* trigonal Ti₄Be₂C₅ in P3̄m1: phonons alone in r2SCAN, at 300 K electron MFP at 300 K from r²SCAN 22.0 nm
* tetragonal ScCuAl₄ in I4/mmm: phonons alone in r2SCAN, at 300 K electron MFP at 300 K from r²SCAN 17.6 nm
* tetragonal Ta₅Ge₃ in I4/mcm: phonons alone in r2SCAN, at 300 K electron MFP at 300 K from r²SCAN 5.5 nm